Computed values

According to r²SCAN, CaCu2Sn2 (space group C2/m, #12) has a shortest interatomic distance involving Sn of 2.595 Å.
According to r2SCAN with HSE06 band edges, interstitial fluorine (F_i) in elpasolite Cs2NaScF6 (in the growth that favours it most) has a formation energy E_f of the defect with charge +1 for a Fermi level at the top of the valence band of 0.75 eV, a formation energy E_f of the defect with charge 0 for a Fermi level at the top of the valence band of 2.06 eV and a formation energy E_f of the defect with charge -1 for a Fermi level at the top of the valence band of 5.04 eV.
At the r²SCAN level, TaVPdAu (space group P4mm, #99) shows an atomic volume of 16.1 Å³ per atom.
According to r²SCAN, CuAg8 (space group C2/m, #12) has an ε″ (interband, 0.5 eV) of 11, an ε″ (interband, 0.75 eV) of 2.8, an ε″ (interband, 1 eV) of 1.1, an ε″ (interband, 1.25 eV) of 0.58, an ε″ (interband, 1.5 eV) of 0.33 and an ε″ (interband, 2 eV) of 0.31.
According to HSE, ScPdAs (space group P21/m, #11) has a calculated energy band gap of 0.00 eV.
At the r²SCAN level, TaCoAs (space group Pnma, #62) shows a TC of 302 K, a magnetic transition temperature from mean-field theory (MFT) of 422 K, a Curie–Weiss θ of 422 K and a magnon bandwidth of 461 meV.
At the r²SCAN level, a neutral copper vacancy (V_Cu) in TlCuPO4 (space group C2/c, #15) (Cu-rich) shows a formation energy without structural relaxation of 4.46 eV and a total moment difference (final − initial) of 1 μ_B.
At the r²SCAN level, Mn6InGaC2 (space group Fm-3m, #225) (+2% uniaxial strain along [001], other dimensions held) shows a net magnetization of 1.98 μ_B/atom.